DFT results

| compound | space group | method | remark | result |
|---|---|---|---|---|
| Ag<sub>3</sub>Au<sub>4</sub>In | I4/mmm, tetragonal | r2SCAN | - | energy above the convex hull 19 meV atom⁻¹; E<sub>coh</sub> per atom 3.20 eV atom⁻¹; DOS at E<sub>F</sub> 0.25 per eV per atom; unenhanced Sommerfeld coefficient γ 4.72 mJ/(mol K²); D<sub>calc</sub> 14.23 g/cm³; DFT+SOC formation energy -0.108 eV atom⁻¹ |
| Ti<sub>2</sub>WSi<sub>6</sub> | C222, orthorhombic | r2SCAN | - | energy above the convex hull 4 meV atom⁻¹; E<sub>coh</sub> per atom 5.50 eV atom⁻¹; DOS at E<sub>F</sub> 0.25 per eV per atom; unenhanced Sommerfeld coefficient γ 5.31 mJ/(mol K²); D<sub>calc</sub> 6.04 g/cm³; DFT+SOC formation energy -0.457 eV atom⁻¹ |
| Zn<sub>2</sub>InGa<sub>9</sub> | P6/mmm, hexagonal | r2SCAN | - | energy above the convex hull 143 meV atom⁻¹; E<sub>coh</sub> per atom 2.43 eV atom⁻¹; DOS at E<sub>F</sub> 0.35 per eV per atom; unenhanced Sommerfeld coefficient γ 10.0 mJ/(mol K²); D<sub>calc</sub> 6.36 g/cm³ |
| LaZn<sub>5</sub>Al<sub>7</sub> | Imm2, orthorhombic | r2SCAN | - | energy above the convex hull 64 meV atom⁻¹; E<sub>coh</sub> per atom 2.95 eV atom⁻¹; DOS at E<sub>F</sub> 0.36 per eV per atom; unenhanced Sommerfeld coefficient γ 11.0 mJ/(mol K²); D<sub>calc</sub> 4.97 g/cm³ |
| Hf2CrGe2 | P4/mbm | r2SCAN | - | energy above the convex hull 77 meV atom⁻¹; E<sub>coh</sub> per atom 5.31 eV atom⁻¹; DOS at E<sub>F</sub> 0.60 per eV per atom; unenhanced Sommerfeld coefficient γ 7.05 mJ/(mol K²); D<sub>calc</sub> 10.6 g/cm³; DFT+SOC formation energy -0.515 eV atom⁻¹ |
| LaCu<sub>3</sub>Ti<sub>4</sub>O<sub>12</sub> | Im-3, cubic | r2SCAN+U | - | energy above the convex hull 28 meV atom⁻¹; DOS at E<sub>F</sub> 0.30 per eV per atom; unenhanced Sommerfeld coefficient γ 14.2 mJ/(mol K²); D<sub>calc</sub> 5.67 g/cm³ |
| PrZn<sub>3</sub> | Pnma, orthorhombic | r2SCAN | - | energy above the convex hull 15 meV atom⁻¹; DOS at E<sub>F</sub> 0.62 per eV per atom; unenhanced Sommerfeld coefficient γ 5.84 mJ/(mol K²); D<sub>calc</sub> 7.13 g/cm³ |
| HfCrAl<sub>6</sub> | P4/mmm, tetragonal | r2SCAN | - | energy above the convex hull 41 meV atom⁻¹; E<sub>coh</sub> per atom 4.20 eV atom⁻¹; DOS at E<sub>F</sub> 0.26 per eV per atom; unenhanced Sommerfeld coefficient γ 4.88 mJ/(mol K²); D<sub>calc</sub> 5.13 g/cm³; DFT+SOC formation energy -0.279 eV atom⁻¹ |
| Ho<sub>2</sub>Au<sub>2</sub>Sn | P4<sub>2</sub>/mnm, tetragonal | r2SCAN | 4f levels left out | energy above the convex hull 39 meV atom⁻¹; DOS at E<sub>F</sub> 0.30 per eV per atom; unenhanced Sommerfeld coefficient γ 3.60 mJ/(mol K²); D<sub>calc</sub> 12.27 g/cm³; DFT+SOC formation energy -0.945 eV atom⁻¹ |
| Hf<sub>4</sub>IrPd | P4/mcc, tetragonal | r2SCAN | - | energy above the convex hull 71 meV atom⁻¹; E<sub>coh</sub> per atom 6.70 eV atom⁻¹; DOS at E<sub>F</sub> 0.95 per eV per atom; unenhanced Sommerfeld coefficient γ 13.50 mJ/(mol K²); D<sub>calc</sub> 14.24 g/cm³; DFT+SOC formation energy -0.601 eV atom⁻¹ |
| MoRhP | P-62m | r2SCAN | - | energy above the convex hull 37 meV atom⁻¹; E<sub>coh</sub> per atom 5.44 eV atom⁻¹; DOS at E<sub>F</sub> 0.37 per eV per atom; unenhanced Sommerfeld coefficient γ 2.64 mJ/(mol K²); D<sub>calc</sub> 9.36 g/cm³ |
| Pd<sub>4</sub>AuBi | C2/m, monoclinic | r2SCAN | - | energy above the convex hull 34 meV atom⁻¹; E<sub>coh</sub> per atom 3.86 eV atom⁻¹; DOS at E<sub>F</sub> 0.41 per eV per atom; unenhanced Sommerfeld coefficient γ 5.82 mJ/(mol K²); D<sub>calc</sub> 13.62 g/cm³; DFT+SOC formation energy -0.134 eV atom⁻¹ |
| Ca<sub>2</sub>Ga<sub>5</sub>Al<sub>3</sub> | P-4m2, tetragonal | r2SCAN | - | energy above the convex hull 65 meV atom⁻¹; E<sub>coh</sub> per atom 3.26 eV atom⁻¹; DOS at E<sub>F</sub> 0.18 per eV per atom; unenhanced Sommerfeld coefficient γ 4.3 mJ/(mol K²); D<sub>calc</sub> 4.17 g/cm³ |
| MgAgAu | Cmcm, orthorhombic | r2SCAN | - | energy above the convex hull 35 meV atom⁻¹; E<sub>coh</sub> per atom 3.04 eV atom⁻¹; DOS at E<sub>F</sub> 0.24 per eV per atom; unenhanced Sommerfeld coefficient γ 1.71 mJ/(mol K²); D<sub>calc</sub> 10.51 g/cm³; DFT+SOC formation energy -0.381 eV atom⁻¹ |
| Pt3In2Sb | Cmcm | r2SCAN | - | energy above the convex hull 0.0 meV atom⁻¹; E<sub>coh</sub> per atom 4.67 eV atom⁻¹; DOS at E<sub>F</sub> 0.37 per eV per atom; unenhanced Sommerfeld coefficient γ 5.28 mJ/(mol K²); D<sub>calc</sub> 12.74 g/cm³; DFT+SOC formation energy -0.570 eV atom⁻¹ |
| Co<sub>2</sub>VGa | P4/mmm, tetragonal | r2SCAN | - | energy above the convex hull 93 meV atom⁻¹; E<sub>coh</sub> per atom 4.47 eV atom⁻¹; DOS at E<sub>F</sub> 0.48 per eV per atom; unenhanced Sommerfeld coefficient γ 4.52 mJ/(mol K²); D<sub>calc</sub> 8.35 g/cm³ |
| ScMgGa<sub>3</sub> | Cmcm, orthorhombic | r2SCAN | - | energy above the convex hull 27 meV atom⁻¹; E<sub>coh</sub> per atom 3.27 eV atom⁻¹; DOS at E<sub>F</sub> 0.26 per eV per atom; unenhanced Sommerfeld coefficient γ 3.00 mJ/(mol K²); D<sub>calc</sub> 5.13 g/cm³ |
| FeRhPt<sub>2</sub> | I4/mmm, tetragonal | r2SCAN | - | energy above the convex hull 35 meV atom⁻¹; E<sub>coh</sub> per atom 5.60 eV atom⁻¹; DOS at E<sub>F</sub> 0.59 per eV per atom; unenhanced Sommerfeld coefficient γ 5.56 mJ/(mol K²); D<sub>calc</sub> 15.87 g/cm³; DFT+SOC formation energy -0.228 eV atom⁻¹ |
| BaPt<sub>3</sub>Si | P4mm, tetragonal | r2SCAN | - | energy above the convex hull 21 meV atom⁻¹; E<sub>coh</sub> per atom 5.65 eV atom⁻¹; DOS at E<sub>F</sub> 0.19 per eV per atom; unenhanced Sommerfeld coefficient γ 2.20 mJ/(mol K²); D<sub>calc</sub> 12.63 g/cm³; DFT+SOC formation energy -0.850 eV atom⁻¹ |
| HfTaP | Pnma, orthorhombic | r2SCAN | - | energy above the convex hull 0.0 meV atom⁻¹; E<sub>coh</sub> per atom 6.96 eV atom⁻¹; DOS at E<sub>F</sub> 0.45 per eV per atom; unenhanced Sommerfeld coefficient γ 3.21 mJ/(mol K²); D<sub>calc</sub> 13.01 g/cm³; DFT+SOC formation energy -1.071 eV atom⁻¹ |
| Nb<sub>6</sub>CrGa<sub>2</sub> | P-62m, hexagonal | r2SCAN | - | energy above the convex hull 114 meV atom⁻¹; E<sub>coh</sub> per atom 5.44 eV atom⁻¹; DOS at E<sub>F</sub> 0.86 per eV per atom; unenhanced Sommerfeld coefficient γ 18.27 mJ/(mol K²); D<sub>calc</sub> 8.21 g/cm³ |
| Sc<sub>3</sub>Co | Pnma, orthorhombic | r2SCAN | - | energy above the convex hull 19 meV atom⁻¹; E<sub>coh</sub> per atom 4.33 eV atom⁻¹; DOS at E<sub>F</sub> 0.99 per eV per atom; unenhanced Sommerfeld coefficient γ 9.32 mJ/(mol K²); D<sub>calc</sub> 3.99 g/cm³ |
| Sr<sub>3</sub>Pt<sub>2</sub>Ga<sub>3</sub> | Cmcm, orthorhombic | r2SCAN | - | energy above the convex hull 27 meV atom⁻¹; E<sub>coh</sub> per atom 3.95 eV atom⁻¹; DOS at E<sub>F</sub> 0.51 per eV per atom; unenhanced Sommerfeld coefficient γ 9.60 mJ/(mol K²); D<sub>calc</sub> 7.21 g/cm³; DFT+SOC formation energy -0.779 eV atom⁻¹ |
| Ba<sub>4</sub>TaP<sub>4</sub> | P4<sub>2</sub>/nmc, tetragonal | r2SCAN+rVV10 | - | energy above the convex hull 70 meV atom⁻¹; E<sub>coh</sub> per atom 4.65 eV atom⁻¹; DOS at E<sub>F</sub> 0.26 per eV per atom; unenhanced Sommerfeld coefficient γ 5.49 mJ/(mol K²); D<sub>calc</sub> 4.92 g/cm³; DFT+SOC formation energy -1.158 eV atom⁻¹ |
| BaNiZr<sub>2</sub>N<sub>4</sub> | Cmcm, orthorhombic | r2SCAN | - | energy above the convex hull 37 meV atom⁻¹; E<sub>coh</sub> per atom 5.92 eV atom⁻¹; DOS at E<sub>F</sub> 0.12 per eV per atom; unenhanced Sommerfeld coefficient γ 2.32 mJ/(mol K²); D<sub>calc</sub> 6.63 g/cm³ |
| MoMn<sub>2</sub> | Fd-3m, cubic | r2SCAN | - | energy above the convex hull 128 meV atom⁻¹; E<sub>coh</sub> per atom 3.90 eV atom⁻¹; DOS at E<sub>F</sub> 0.66 per eV per atom; unenhanced Sommerfeld coefficient γ 4.65 mJ/(mol K²); D<sub>calc</sub> 8.32 g/cm³ |
| Y<sub>5</sub>AgSn<sub>3</sub> | P6<sub>3</sub>/mcm, hexagonal | r2SCAN | - | energy above the convex hull 18 meV atom⁻¹; E<sub>coh</sub> per atom 4.46 eV atom⁻¹; DOS at E<sub>F</sub> 0.61 per eV per atom; unenhanced Sommerfeld coefficient γ 12.87 mJ/(mol K²); D<sub>calc</sub> 6.23 g/cm³; DFT+SOC formation energy -0.768 eV atom⁻¹ |
| Ni<sub>9</sub>Pt<sub>2</sub>Cu | P4/mmm, tetragonal | r2SCAN | - | energy above the convex hull 29 meV atom⁻¹; E<sub>coh</sub> per atom 4.80 eV atom⁻¹; DOS at E<sub>F</sub> 1.10 per eV per atom; unenhanced Sommerfeld coefficient γ 31.0 mJ/(mol K²); D<sub>calc</sub> 11.82 g/cm³; DFT+SOC formation energy -0.038 eV atom⁻¹ |
| Cu<sub>3</sub>SnF<sub>8</sub> | C222, orthorhombic | r2SCAN+U | - | energy above the convex hull 142 meV atom⁻¹; DOS at E<sub>F</sub> 0.33 per eV per atom; unenhanced Sommerfeld coefficient γ 9.2 mJ/(mol K²); D<sub>calc</sub> 4.35 g/cm³; DFT+SOC formation energy -1.932 eV atom⁻¹ |
| TiPd<sub>4</sub>Sn | C2/m, monoclinic | r2SCAN | - | energy above the convex hull 41 meV atom⁻¹; E<sub>coh</sub> per atom 4.63 eV atom⁻¹; DOS at E<sub>F</sub> 0.52 per eV per atom; unenhanced Sommerfeld coefficient γ 7.32 mJ/(mol K²); D<sub>calc</sub> 10.42 g/cm³; DFT+SOC formation energy -0.569 eV atom⁻¹ |
| Ta<sub>4</sub>InSnC<sub>2</sub> | P-6m2, hexagonal | r2SCAN | - | energy above the convex hull 110 meV atom⁻¹; E<sub>coh</sub> per atom 7.00 eV atom⁻¹; DOS at E<sub>F</sub> 0.40 per eV per atom; unenhanced Sommerfeld coefficient γ 7.60 mJ/(mol K²); D<sub>calc</sub> 13.08 g/cm³; DFT+SOC formation energy -0.419 eV atom⁻¹ |
| Sc<sub>6</sub>ZrSn | P4/mmm, tetragonal | r2SCAN | - | energy above the convex hull 95 meV atom⁻¹; E<sub>coh</sub> per atom 4.30 eV atom⁻¹; DOS at E<sub>F</sub> 0.88 per eV per atom; unenhanced Sommerfeld coefficient γ 16.56 mJ/(mol K²); D<sub>calc</sub> 4.17 g/cm³; DFT+SOC formation energy -0.163 eV atom⁻¹ |